Q: What does DFT-HSE06 give for WC-type ZrS (P-6m2) (+2% biaxial strain in the (10-10) plane, other dimensions held) (remark: without LO-TO splitting)?
A: The highest zone-center phonon frequency is 315 cm⁻¹.

Q: What does DFT-r2SCAN give for YHfAg$_6$ (Pmm2)?
A: The calculated band gap is 0.00 eV.